DFT results

K2HfSnS4 (P2/m, monoclinic) by r²SCAN+rVV10 shifted to the HSE06 gap => calculated excess of the optical onset over the energy gap 1.11 eV, direct absorption edge (α = 10 μm⁻¹) 2.26 eV, optical absorption coefficient for vertical transitions at a wavelength of 589 nm 3.2 per μm, ideal solar cell efficiency η (thickness L = 0.5 μm, direct absorption) 7.5 %
AgAlCl5 (C2/c, monoclinic) by r²SCAN+rVV10 shifted to the HSE06 gap => calculated excess of the optical onset over the energy gap 0.00 eV, direct absorption edge (α = 10 μm⁻¹) 1.48 eV, optical absorption coefficient for vertical transitions at a wavelength of 589 nm 3.9 per μm, ideal solar cell efficiency η (thickness L = 0.5 μm, direct absorption) 31.3 %
NaNpCl6 (C2/m, monoclinic) by r²SCAN+rVV10 shifted to the HSE06 gap => calculated excess of the optical onset over the energy gap 0.11 eV, direct absorption edge (α = 10 μm⁻¹) 3.31 eV, optical absorption coefficient for vertical transitions at a wavelength of 589 nm 0.00 per μm, ideal solar cell efficiency η (thickness L = 0.5 μm, direct absorption) 8.6 %
ZnInGaTe4 (I-4) by r²SCAN shifted to the HSE06 gap with spin–orbit coupling => calculated excess of the optical onset over the energy gap 0.14 eV, direct absorption edge (α = 10 μm⁻¹) 2.43 eV, optical absorption coefficient for vertical transitions at a wavelength of 589 nm 3.1 per μm, ideal solar cell efficiency η (thickness L = 0.5 μm, direct absorption) 25.9 %
ScGaBr4 (C2/m, monoclinic) by r²SCAN+rVV10 shifted to the HSE06 gap => calculated excess of the optical onset over the energy gap 0.89 eV, direct absorption edge (α = 10 μm⁻¹) 3.09 eV, optical absorption coefficient for vertical transitions at a wavelength of 589 nm 0.016 per μm, ideal solar cell efficiency η (thickness L = 0.5 μm, direct absorption) 4.4 %
LiAgPu2Se4 (P2/m, monoclinic) by r²SCAN shifted to the HSE06 gap => calculated excess of the optical onset over the energy gap 0.49 eV, direct absorption edge (α = 10 μm⁻¹) 2.37 eV, optical absorption coefficient for vertical transitions at a wavelength of 589 nm 0.68 per μm, ideal solar cell efficiency η (thickness L = 0.5 μm, direct absorption) 15.0 %
Li2Ba2UN4 (C2/m) by r²SCAN shifted to the HSE06 gap => calculated excess of the optical onset over the energy gap 0.03 eV, direct absorption edge (α = 10 μm⁻¹) 2.60 eV, optical absorption coefficient for vertical transitions at a wavelength of 589 nm 2.3 per μm, ideal solar cell efficiency η (thickness L = 0.5 μm, direct absorption) 22.2 %
Ba2CaGa2P4 (C2/m, monoclinic) by r²SCAN+rVV10 shifted to the HSE06 gap => calculated excess of the optical onset over the energy gap 0.13 eV, direct absorption edge (α = 10 μm⁻¹) 2.36 eV, optical absorption coefficient for vertical transitions at a wavelength of 589 nm 5.5 per μm, ideal solar cell efficiency η (thickness L = 0.5 μm, direct absorption) 23.0 %
LiPbAuS2 (P2/c, monoclinic) by r²SCAN shifted to the HSE06 gap => calculated excess of the optical onset over the energy gap 1.42 eV, direct absorption edge (α = 10 μm⁻¹) 2.95 eV, optical absorption coefficient for vertical transitions at a wavelength of 589 nm 0.51 per μm, ideal solar cell efficiency η (thickness L = 0.5 μm, direct absorption) 6.7 %
InAlSe3 (P6_1, hexagonal) by r²SCAN+rVV10 shifted to the HSE06 gap => calculated excess of the optical onset over the energy gap 0.19 eV, direct absorption edge (α = 10 μm⁻¹) 3.23 eV, optical absorption coefficient for vertical transitions at a wavelength of 589 nm 0.00 per μm, ideal solar cell efficiency η (thickness L = 0.5 μm, direct absorption) 6.8 %
CsMgSbTe3 (Cmc2_1, orthorhombic) by r²SCAN+rVV10 shifted to the HSE06 gap => calculated excess of the optical onset over the energy gap 0.19 eV, direct absorption edge (α = 10 μm⁻¹) 2.19 eV, optical absorption coefficient for vertical transitions at a wavelength of 589 nm 2.6 per μm, ideal solar cell efficiency η (thickness L = 0.5 μm, direct absorption) 25.8 %
NiMn2O4 (P1, triclinic) by r²SCAN+U shifted to the HSE06 gap => calculated excess of the optical onset over the energy gap 0.30 eV, direct absorption edge (α = 10 μm⁻¹) 2.53 eV, optical absorption coefficient for vertical transitions at a wavelength of 589 nm 6.9 per μm, ideal solar cell efficiency η (thickness L = 0.5 μm, direct absorption) 21.5 %